Formula & Symmetry & Theory & V/N [A^3/atom] \\
\hline
C$_{16}$H$_{20}$CuN$_{14}$ & P$\bar{1}$ & r²SCAN+rVV10 & 8.7 \\
Hf$_{3}$VMn$_{8}$ intermetallic & P3m1 & r2SCAN & 15.4 \\
NiCu$_{2}$ intermetallic & P$\bar{3}$m1 & OFR2 & 10.9 \\
CuThNTe & P4/nmm & r2SCAN & 20.3 \\